MoO<sub>3</sub> [#173]
functional: r²SCAN
vibrational free energy at 50 K: 77 meV per atom
vibrational free energy at 100 K: 75 meV per atom
vibrational free energy at 200 K: 67 meV per atom
vibrational free energy at 298 K: 52 meV per atom
vibrational free energy at 600 K: -28 meV per atom
vibrational free energy at 1000 K: -187 meV per atom

NdGa<sub>3</sub>(BO<sub>3</sub>)<sub>4</sub> [#155]
functional: r²SCAN
vibrational free energy at 50 K: 100 meV per atom
vibrational free energy at 100 K: 99 meV per atom
vibrational free energy at 200 K: 93 meV per atom
vibrational free energy at 298 K: 80 meV per atom
vibrational free energy at 600 K: 13 meV per atom
vibrational free energy at 1000 K: -126 meV per atom

MnVF<sub>6</sub> [#2]
functional: r2SCAN+U
vibrational free energy at 50 K: 52 meV per atom
vibrational free energy at 100 K: 49 meV per atom
vibrational free energy at 200 K: 37 meV per atom
vibrational free energy at 298 K: 15 meV per atom
vibrational free energy at 600 K: -90 meV per atom
vibrational free energy at 1000 K: -286 meV per atom

K<sub>2</sub>Ca<sub>3</sub>Si<sub>3</sub>O<sub>10</sub> [#15]
functional: r²SCAN
vibrational free energy at 50 K: 76 meV per atom
vibrational free energy at 100 K: 74 meV per atom
vibrational free energy at 200 K: 65 meV per atom
vibrational free energy at 298 K: 49 meV per atom
vibrational free energy at 600 K: -36 meV per atom
vibrational free energy at 1000 K: -202 meV per atom

Hf<sub>3</sub>Si<sub>2</sub> [#127]
functional: r²SCAN
vibrational free energy at 50 K: 38 meV per atom
vibrational free energy at 100 K: 35 meV per atom
vibrational free energy at 200 K: 19 meV per atom
vibrational free energy at 298 K: -8 meV per atom
vibrational free energy at 600 K: -130 meV per atom
vibrational free energy at 1000 K: -350 meV per atom

LaCuO<sub>3</sub> [#57]
functional: r²SCAN
vibrational free energy at 50 K: 61 meV per atom
vibrational free energy at 100 K: 59 meV per atom
vibrational free energy at 200 K: 49 meV per atom
vibrational free energy at 298 K: 32 meV per atom
vibrational free energy at 600 K: -60 meV per atom
vibrational free energy at 1000 K: -237 meV per atom

LiInSe2 [Pna21]
functional: r2SCAN+rVV10
vibrational free energy at 50 K: 33 meV per atom
vibrational free energy at 100 K: 27 meV per atom
vibrational free energy at 200 K: 6 meV per atom
vibrational free energy at 298 K: -25 meV per atom
vibrational free energy at 600 K: -165 meV per atom
vibrational free energy at 1000 K: -408 meV per atom

Rb<sub>2</sub>CuRhCl<sub>6</sub> [#225]
functional: r²SCAN
vibrational free energy at 50 K: 24 meV per atom
vibrational free energy at 100 K: 18 meV per atom
vibrational free energy at 200 K: -7 meV per atom
vibrational free energy at 298 K: -44 meV per atom
vibrational free energy at 600 K: -199 meV per atom
vibrational free energy at 1000 K: -464 meV per atom

half-Heusler ScNiBi
functional: r²SCAN
vibrational free energy at 50 K: 29 meV per atom
vibrational free energy at 100 K: 26 meV per atom
vibrational free energy at 200 K: 7 meV per atom
vibrational free energy at 298 K: -24 meV per atom
vibrational free energy at 600 K: -159 meV per atom
vibrational free energy at 1000 K: -399 meV per atom

ZnAuF5 [P-1]
functional: r²SCAN
vibrational free energy at 50 K: 49 meV per atom
vibrational free energy at 100 K: 45 meV per atom
vibrational free energy at 200 K: 30 meV per atom
vibrational free energy at 298 K: 6 meV per atom
vibrational free energy at 600 K: -108 meV per atom
vibrational free energy at 1000 K: -317 meV per atom

HgCdS<sub>2</sub> [#115]
functional: r2SCAN+rVV10
vibrational free energy at 50 K: 28 meV per atom
vibrational free energy at 100 K: 20 meV per atom
vibrational free energy at 200 K: -6 meV per atom
vibrational free energy at 298 K: -43 meV per atom
vibrational free energy at 600 K: -199 meV per atom
vibrational free energy at 1000 K: -465 meV per atom

Ba<sub>2</sub>La<sub>4</sub>CuPtO<sub>10</sub> [#65]
functional: r²SCAN
vibrational free energy at 50 K: 47 meV per atom
vibrational free energy at 100 K: 44 meV per atom
vibrational free energy at 200 K: 29 meV per atom
vibrational free energy at 298 K: 5 meV per atom
vibrational free energy at 600 K: -109 meV per atom
vibrational free energy at 1000 K: -318 meV per atom

Ag<sub>2</sub>SnSeS<sub>2</sub> [#36]
functional: r2SCAN+rVV10
vibrational free energy at 50 K: 25 meV per atom
vibrational free energy at 100 K: 17 meV per atom
vibrational free energy at 200 K: -11 meV per atom
vibrational free energy at 298 K: -50 meV per atom
vibrational free energy at 600 K: -213 meV per atom
vibrational free energy at 1000 K: -488 meV per atom

4H-Ge [P63/mmc]
functional: r²SCAN
vibrational free energy at 50 K: 35 meV per atom
vibrational free energy at 100 K: 32 meV per atom
vibrational free energy at 200 K: 14 meV per atom
vibrational free energy at 298 K: -13 meV per atom
vibrational free energy at 600 K: -140 meV per atom
vibrational free energy at 1000 K: -366 meV per atom

U<sub>4</sub>FeGa<sub>12</sub> [#229]
functional: r²SCAN
vibrational free energy at 50 K: 25 meV per atom
vibrational free energy at 100 K: 21 meV per atom
vibrational free energy at 200 K: -1 meV per atom
vibrational free energy at 298 K: -34 meV per atom
vibrational free energy at 600 K: -180 meV per atom
vibrational free energy at 1000 K: -433 meV per atom

HgP<sub>2</sub> [#33]
functional: r²SCAN
vibrational free energy at 50 K: 40 meV per atom
vibrational free energy at 100 K: 35 meV per atom
vibrational free energy at 200 K: 14 meV per atom
vibrational free energy at 298 K: -15 meV per atom
vibrational free energy at 600 K: -147 meV per atom
vibrational free energy at 1000 K: -380 meV per atom